When TaWNb8 (P-1) is calculated with DFT (PBEsol), the mean distance from Ta to its 8 nearest neighbours is 2.842 Å.